Simulation summary

Calculations on RbCuNpSe$_3$ (Cmcm, No. 63) with r²SCAN+rVV10 yield a largest local spin moment inside an integration sphere of 3.06 μB.

With r²SCAN+U, we obtain for Ba$_3$FeNb$_2$O$_9$ (C2/m, No. 12) a largest local spin moment inside an integration sphere of 3.51 μB.

With DFT (r2SCAN), we obtain for NbMnRuAl (F$\bar{4}$3m, No. 216) a largest local spin moment inside an integration sphere of 3.43 μB.

Calculations on FeCo$_5$Ga$_6$ (Immm, No. 71) with DFT (r2SCAN) yield a largest local spin moment inside an integration sphere of 1.65 μB.